r²SCAN predicts that ZrCo<sub>2</sub>As<sub>2</sub> (#164) has a computed electronic band gap of 0.00 eV.
HSE gives TlAtBr<sub>2</sub> (#166) a computed electronic band gap of 2.18 eV.
GGA-PBEsol predicts that V<sub>3</sub>PdN (#221) has a computed electronic band gap of 0.00 eV.
HSE gives Cs<sub>5</sub>TaO<sub>4</sub>F<sub>2</sub> (#38) a computed electronic band gap of 5.14 eV.